At the GGA-PBEsol level, rhombohedral SrAlB$_2$O$_6$ (R-3) shows a volume of the conventional unit cell (hexagonal axes) of 323.5 Å³ and a number of formula units Z of 3.
According to MACE-MPA-0 (machine-learned potential), trigonal Li$_2$Ba$_2$Mg$_2$O$_5$ (P-3m1) has a volume of the conventional unit cell (11 atoms) of 146.9 Å³.
According to r2SCAN+rVV10, monoclinic Sr$_2$MgZnF$_8$ (Cm) has a volume of the conventional unit cell of 318.2 Å³, a number of formula units Z of 2 and a volume per atom of 13.26 Å³.
At the GGA-PBE level, tetragonal CsAl$_2$I$_7$ (I4$_1$) shows a volume of the conventional unit cell (Z = 4) of 3098 Å³.